Calculated properties

At the r²SCAN+rVV10 level, PtSeS [F-43m] shows a unit cell volume (48 atoms) of 1048 Å³ and a volume per atom of 21.84 Å³.